RbRe$_{2}$O$_{2}$F$_{9}$ in P2/c by r²SCAN+rVV10 → effective mass of electrons in the layer plane 24 m_e, electron DOS mass m$_{de}$ 13 m_e, effective conduction band density of states (300 K) 1.2e+21 per cm³, energy separation to the next conduction band of the same spin 0.00 eV, ΔE from CBM to opposite-spin CBM 0.02 eV, hole effective mass 24 m_e
Ni$_{4}$FeS$_{4}$ in I$\bar{4}$2m by r²SCAN + spin-orbit coupling → S orbital magnetic moment (spin quantization axis along c) -0.003 Bohr magnetons, sulfur orbital moment m$_{orb}$ for S ∥ a -0.003 Bohr magnetons
VNb2 in I4/mmm by HSE06 → softest optical mode frequency at q = 0 (negative if unstable) 153.9 1/cm
HfB$_{12}$ in Fm$\bar{3}$m by r2SCAN → D$_{calc}$ 5.11 g/cc, E$_{hull}$ (compound itself excluded from the hull) 52 meV per atom, cohesive energy E$_{c}$ 6.40 eV atom⁻¹, electronic DOS g(E$_{F}$) 0.10 per eV per atom
Mg$_{2}$Au$_{5}$Zn in Pbam by r2SCAN → ρλ figure of merit along the worst transport axis 12.0 ×10⁻¹⁶ Ω m²
x-Ca$_{2}$SiO$_{4}$, electron transport by r²SCAN + spin-orbit coupling → S at carrier concentration 1e+18 cm⁻³ and T = 300 K -408 μV K⁻¹, S at carrier concentration 1e+19 cm⁻³ and T = 300 K -217 μV K⁻¹, S at carrier concentration 1e+20 cm⁻³ and T = 300 K -70 μV K⁻¹
TiSn$_{6}$F$_{16}$ in C2/c by HSE06 → calculated lowest direct bandgap 3.55 eV, calculated E$_{g}$ (with SOC) 3.54 eV, calculated min. direct gap (incl. SOC) 3.55 eV
Rh$_{5}$Be$_{6}$Zn in Immm by r2SCAN → unscreened free-carrier plasma energy ħω_p 5.09 eV, smallest principal Drude plasma energy ħω_p 4.58 eV, energy of the lowest plasmon mode 22.56 eV, solar absorptivity of the opaque material 40 %, daylight transmission at 10 nm thickness 25 %, width of the hyperbolic frequency range 0.00 eV